Simulation summary

Formula & Symmetry & Theory & Result \\
\hline
CoPd₄Al₅ & P4/mmm & r2SCAN & unit-cell volume 136.8 Å³; number of atoms in the cell 10 \\
BaCo₂Sn₂ & I4/mmm & SevenNet-l3i5 (machine-learned potential) & unit-cell volume (10 atoms) 236.5 Å³ \\
Ca₂BiI & P3m1 & LDA & unit-cell volume (4 atoms) 149.4 Å³ \\
SmPd₂In & Fm3̄m & r2SCAN & unit-cell volume (16 atoms) 319.0 Å³ \\